Computed values

In3O3N (space group Ima2) | r2SCAN | states at the Fermi level per eV per atom of its element (In 5s): 0.001 | states at the Fermi level per eV per atom of its element (In 5p): 0.001 | states at the Fermi level per eV per atom of its element (O 2p): 0.002 | states at the Fermi level per eV per atom of its element (N 2p): 0.065